DFT results

Meep, on r2SCAN with the gap of HSE06 run on gallium niobate (space group C2/m) finished: wire grid's extinction ratio at 193 nm = 35.7 dB, wire grid's transmittance at 193 nm = 16 %